Calculated properties

According to r2SCAN, Y<sub>6</sub>AuSe<sub>3</sub>S<sub>2</sub> in C2/m has a volume of the unit cell (24 atoms) of 564.2 Å³.
According to r2SCAN, ScIn<sub>4</sub>N<sub>5</sub> in I-4m2 has a volume of the unit cell (20 atoms) of 307.2 Å³.
At the r2SCANh level, Mg2CrNb2O8 in C2/c shows a unit cell volume of 580.3 Å³, a number of formula units Z of 4 and a volume per atom of 11.16 Å³.
At the r2SCAN level, Sn<sub>3</sub>SeTe<sub>2</sub> in C2/m shows a cell volume V (Z = 2) of 366.6 Å³.
At the PBEsol level, TaRu<sub>4</sub>Al<sub>3</sub> in Pmmm shows a unit cell volume (Z = 1) of 110.5 Å³.
At the PBEsol level, MoAl in Pm-3m shows a unit-cell volume (Z = 1) of 29.81 Å³.
At the LDA level, 2H-CuGaO<sub>2</sub> in P6<sub>3</sub>/mmc shows a cell volume V of 86.33 Å³ and a number of atoms in the cell of 8.
At the PBE+U level, Sr<sub>2</sub>HoVO<sub>6</sub> in Fm-3m shows a volume of the unit cell (40 atoms) of 549.2 Å³.
At the LDA level, SrCdO2 in Pnma shows a cell volume V (16 atoms) of 231.2 Å³.
At the PBEsol level, AlO in Imm2 shows a conventional cell volume of 117.3 Å³ and a number of formula units Z of 4.
At the PBEsol level, Cu<sub>8</sub>TiTe<sub>4</sub>I<sub>4</sub> in F-43m shows a conventional cell volume of 1676 Å³ and a number of atoms in the cell of 68.
At the HSE06 level, Ti4Cu in I4/m shows a unit-cell volume (10 atoms) of 160.8 Å³.
At the PBEsol level, RbYCdN2 in Ima2 shows a cell volume (40 atoms) of 951.8 Å³ and a volume per atom of 23.79 Å³.
According to r2SCAN, Cs2KScI6 in Fm-3m has a unit cell volume (40 atoms) of 1920 Å³.
At the PBEsol+U level, Ag6SiCrO8 in R3 (remark: doubtful: it relaxed to a cell whose proportions differ from the given one's by over 8%) shows a cell volume (hexagonal axes) of 659.9 Å³ and a number of formula units Z of 3.
According to PBEsol, Pd5AuBi4 in Immm has a conventional cell volume (Z = 2) of 413.7 Å³.
At the mBEEF level, Zr4Mo4Al3Ga in Amm2 shows a unit-cell volume of 428.4 Å³ and a number of formula units Z of 2.
At the r2SCAN+D3(BJ) level, Al<sub>3</sub>BP<sub>3</sub>As in Pmm2 shows a unit cell volume of 296.5 Å³ and a number of formula units Z of 2.
According to SevenNet-l3i5 (machine-learned potential), InGa<sub>4</sub>AlP<sub>6</sub> in P3m1 has a unit-cell volume of 261.0 Å³, a number of atoms in the cell of 12 and a volume per atom of 21.75 Å³.
At the rVV10 level, NbVSe<sub>4</sub> in C2/m shows a unit-cell volume of 533.6 Å³ and a number of formula units Z of 4.
According to r2SCAN, Ba<sub>2</sub>Hg in I4/mmm has a cell volume of 274.3 Å³ and a number of formula units Z of 2.
At the PET-MAD-S 1.6 (machine-learned potential) level, VMoGe<sub>4</sub> in P2<sub>1</sub>/m shows a cell volume of 183.8 Å³, a number of formula units Z of 2 and a volume per atom of 15.32 Å³.
According to PBE, Li4SnO4 in P-1 has a conventional cell volume (Z = 1) of 103.0 Å³ and a volume per atom of 11.44 Å³.
At the r2SCAN level, Zr<sub>5</sub>TaNi<sub>6</sub> in Amm2 shows a volume of the conventional unit cell of 388.3 Å³ and a number of formula units Z of 2.